DFT results

According to r²SCAN, tau-boride Hf₂Ni₂₁B₆ has a states at the Fermi level of 0.66 per eV per atom.